DFT results

We ran r2SCAN shifted to the HSE06 gap on MnO8PaPu2 (space group P-1) and found that its calculated energy difference ΔE (absorption onset minus band gap) is 0.15 eV, its threshold energy for direct absorption of 10 per micrometer is 3.33 eV, its 589 nm absorption coefficient due to k-conserving transitions is 0.00 per μm and its ideal PCE at 0.5 μm absorber thickness (direct transitions only) is 6.4 %. We ran r2SCAN+rVV10 on the (100) surface plane of BiS3Sb (space group Pnma) and found that its surface ionisation energy is 5.81 eV. When ordered Ga0.5Al0.5Te (space group P-6m2) is calculated with r2SCAN+rVV10, the one-dimensional r.m.s. amplitude of vibration of gallium atoms at 298 K is 0.127 angstrom, the one-dimensional r.m.s. amplitude of vibration of aluminum atoms at 298 K is 0.130 angstrom and the one-dimensional r.m.s. amplitude of vibration of tellurium atoms at 298 K is 0.125 angstrom. We ran r²SCAN on BBaS3 (space group P1) and found that its powder SHG coefficient is 6.00 pm/V, its d_max for E(2ω) ∥ E(ω) is 11.5 pm/V and its nonlinear optical Miller delta δM is 0.148 pm/V. When YCo2RuC (space group P4/mmm) is calculated with r²SCAN, the Y 4d PDOS per atom integrated over occupied states is 2.2, the occupied Y 4d band centre relative to EF is -2.88 eV, the Co 3d PDOS per atom integrated over occupied states is 7.8, the occupied Co 3d band centre relative to EF is -2.27 eV, the Ru 4d PDOS per atom integrated over occupied states is 7.2 and the occupied Ru 4d band centre relative to EF is -2.76 eV. When V_{P} in As3Cd2Ge2P (space group C2) is calculated with r2SCAN+rVV10 with HSE06 band edges, the (-/0) charge transition level above the VBM is 0.32 eV and the (-/0) charge transition level below the CBM is 0.49 eV. We ran HSE06 on Cl8MgNa2Pu (space group P2/m) and found that its calculated band gap is 2.07 eV. When AgTi8Zn3 (space group P4/mmm) is calculated with r²SCAN, the Ti 3d contribution to N(EF) in states per eV per Ti atom is 0.92, the Ag 4d contribution to N(EF) in states per eV per Ag atom is 0.044 and the Zn 3d contribution to N(EF) in states per eV per Zn atom is 0.018. We ran r²SCAN on H3KNi (space group P6_3/mmc) and found that its E_f is -0.27 eV atom⁻¹. When Ca_{In} in GaInO4Zn (space group R3m) (growth conditions giving the lowest defect formation energy) is calculated with r2SCAN with HSE06 band edges (remark: further charges may be stable), the formation energy with the Fermi level at midgap is 1.19 eV. We ran r²SCAN on Al2MoO6 (space group P42/mnm) (at 600 K) and found that its 100 × F_cubic/F_harmonic at classical thermal displacements is 19, its 4ph percentage of the scattering rate of heat-carrying modes is 10 and its percent of lattice heat conduction due to interband phonon tunneling is 21. We ran PBEsol on CdPbS3Sn (space group P3m1) and found that its Debye temperature from elastic constants is 238.4 K. When Cl6MgPbRb (space group P-31c) is calculated with r2SCAN+rVV10, the magnitude of the Pb spin magnetic moment with spin-orbit coupling is 0.19 Bohr magnetons. When BiNi2Se3 (space group P-3m1) is calculated with r²SCAN, the Se 4p PDOS per atom integrated over occupied states is 4.5 and the occupied Se 4p band centre relative to EF is -3.82 eV. When Li4VTe3O12 (space group P2) is calculated with r²SCAN, the mean Li Bader volume is 3.2 Å3, the mean V Bader volume is 7.0 Å3, the mean Te Bader volume is 10.7 Å3 and the mean O Bader volume is 14.1 Å3. When mobile holes (h⁺) in KO2Sb (space group C2/c) is calculated with r2SCAN + SOC, the Seebeck coefficient S at T = 900 K and doping concentration 1e+18 cm⁻³ is 793 uV/K, the Seebeck coefficient S at T = 900 K and doping concentration 1e+19 cm⁻³ is 595 uV/K, the Seebeck coefficient S at T = 900 K and doping concentration 1e+20 cm⁻³ is 396 uV/K and the Seebeck coefficient S at T = 900 K and doping concentration 1e+21 cm⁻³ is 200 uV/K. When interstitial Cu in magnesite (MgCO3) (space group R-3c) is calculated with r2SCAN with HSE06 band edges (remark: further charges may be stable), the (+/2+) charge transition level above the VBM is 1.22 eV, the (+/2+) charge transition level below the CBM is 5.94 eV, the (0/+) charge transition level above the VBM is 5.33 eV, the (0/+) charge transition level below the CBM is 1.83 eV, the (-/0) charge transition level above the VBM is 5.70 eV and the (-/0) charge transition level below the CBM is 1.46 eV. We ran r²SCAN on Al4C2SSe (space group I-4) and found that its ⟨q_Bader⟩(Al) is 2.31 e, its ⟨q_Bader⟩(C) is -2.96 e, its ⟨q_Bader⟩(Se) is -1.63 e and its ⟨q_Bader⟩(S) is -1.69 e. We ran rVV10 on Cu2W3 (space group I4/mmm) and found that its density of states within about 0.2 eV of the Fermi energy is 0.760 states/eV per atom. We ran r²SCAN on AlH6K2Li (space group R-3m) and found that its averaged K self-IFC is 41 N/m, its averaged Li self-IFC is 46 N/m, its averaged Al self-IFC is 235 N/m and its averaged H self-IFC is 60 N/m. We ran r2SCAN+rVV10 on PSr2 (space group R-3m) and found that its L* (CIELAB colour) is 57, its CIELAB a* is -10, its b* value is -7 and its C*ab is 13. When ClI2K7O2 (space group I4/mmm) is calculated with r2SCAN+rVV10 shifted to the HSE06 gap, the calculated energy difference ΔE (absorption onset minus band gap) is 0.14 eV, the threshold energy for direct absorption of 10 per micrometer is 5.23 eV, the 589 nm absorption coefficient due to k-conserving transitions is 0.00 per μm and the ideal PCE at 0.5 μm absorber thickness (direct transitions only) is 10.0 %. When NbVNiIr (space group Pmmm) is calculated with r²SCAN, the Ir 5d PDOS per atom integrated over occupied states is 7.9 and the occupied Ir 5d band centre relative to EF is -3.56 eV. When amorphous Hf95Ge5 oxide is calculated with r2SCAN+rVV10 (remark: a learned potential made the glass), the κ_min (Cahill-Pohl, 300 K) is 0.90 W/m·K, the high-temperature k_min from the Cahill model is 0.99 W/m·K, the longitudinal sound velocity is 4.62 km/s and the transverse speed of sound is 2.44 km/s.